Calculated properties

- AlRu2La2 [C2/c, no. 15]: r2SCAN meta-GGA second-order elastic constant C44 32.8 GPa, second-order elastic constant C55 35.4 GPa, second-order elastic constant C66 31.3 GPa, second-order elastic constant C15 -2.9 GPa, second-order elastic constant C25 11.7 GPa, second-order elastic constant C35 9.3 GPa
- C8H6ClN3O [P-1]: r2SCAN+rVV10 second-order elastic constant C45 -1.5 GPa, second-order elastic constant C46 1.3 GPa, second-order elastic constant C56 -2.0 GPa